Simulation summary

NaOH [P4/nmm] was studied in PET-OMAD-S+D3(BJ) (machine-learned potential), where its cell volume V (6 atoms) equals 57.09 Å³. Within DFT (PBEsol), Sc3Al2InN6 [Cm] is found to have a cell volume of 252.3 Å³, a number of atoms in the cell of 24 and a volume per atom of 10.51 Å³. Within r2SCAN meta-GGA, Zr6C2N [P42/mnm] is found to have a unit cell volume (Z = 2) of 302.9 Å³. Within DFT (PBE), Ba2ZrTiO6 [P4/mmm] is found to have a unit cell volume of 140.3 Å³ and a number of formula units Z of 1. Within DFT (PBEsol), SrPbTi2O6 [Pmm2] is found to have a cell volume (10 atoms) of 121.3 Å³. Within rigid-ion Morse (force field), SrZrGe2O7 [C2] is found to have a volume of the conventional unit cell of 312.8 Å³, a number of formula units Z of 2 and a volume per atom of 14.22 Å³. Within DFT (PBE), Ge3C5 [P-43m] is found to have a unit cell volume of 83.70 Å³, a number of formula units Z of 1 and a volume per atom of 10.46 Å³. Within HSE06 hybrid DFT, LiCrF4 [Cmmm] is found to have a conventional cell volume of 131.3 Å³ and a number of atoms in the cell of 12. YSc2In3N6 [C2/m] was studied in PET-MAD-S 1.6 (machine-learned potential), where its unit cell volume (24 atoms) equals 299.5 Å³ and its volume per atom equals 12.48 Å³. Within r2SCAN+rVV10, Te2S5 [P2/c] is found to have a cell volume (Z = 2) of 403.3 Å³. PtP2SnSe6 [C2] was studied in rev-vdW-DF2, where its unit cell volume (20 atoms) equals 523.3 Å³. Within r2SCAN meta-GGA, IrHS2 [Pnnm] is found to have a unit cell volume of 107.8 Å³, a number of formula units Z of 2 and a volume per atom of 13.48 Å³. Within r2SCAN meta-GGA, Sc2PtAu [P4/mmm] is found to have a cell volume V of 74.16 Å³ and a number of formula units Z of 1. Within r2SCAN meta-GGA, Y4Se3O4 [Amm2] is found to have a unit-cell volume (Z = 2) of 396.5 Å³. Hf5TiRh8In2 [P2/m] was studied in PET-OMAD-S (machine-learned potential), where its volume of the unit cell equals 263.4 Å³ and its number of atoms in the cell equals 16. SnWSe4 [P2/m] was studied in rev-vdW-DF2, where its unit-cell volume (Z = 1) equals 143.9 Å³. GeSn3TeSe3 [Amm2] was studied in r2SCAN meta-GGA, where its conventional cell volume equals 447.6 Å³ and its number of formula units Z equals 2. BaAgP3O9 [P212121] was studied in r2SCAN meta-GGA, where its unit-cell volume (56 atoms) equals 811.4 Å³. Ni3AgCuIn [P3m1] was studied in DFT (PBEsol), where its unit cell volume equals 78.14 Å³ and its number of formula units Z equals 1. H4B2O4 [P21/c] was studied in DFT (PBE) (remark: it relaxed far from the starting structure), where its conventional cell volume equals 461.6 Å³ and its number of formula units Z equals 4. Within r2SCAN+rVV10, In5AsP4 [P-4m2] is found to have a unit cell volume of 2079 Å³ and a number of atoms in the cell of 80. Within r2SCAN+rVV10, hollandite RbRu4O8 is found to have a cell volume (26 atoms) of 308.6 Å³. Within HSE06 hybrid DFT, KScW2O8 [C2/m] is found to have a conventional cell volume (Z = 4) of 592.3 Å³ and a volume per atom of 12.34 Å³. Within PBE+U, Ag4OS [P-43m] is found to have a volume of the conventional unit cell of 133.7 Å³ and a number of formula units Z of 1.